KSr₄Ti₂Ta₆Ru₁₆Sn₈ [I4/mmm, tetragonal] (pair: Ta Ti) was studied in a learned potential, in random cells that it relaxed and DFT didn't, where its ordering energy by a learned potential, in cells that it relaxed and DFT didn't equals 4 meV per atom.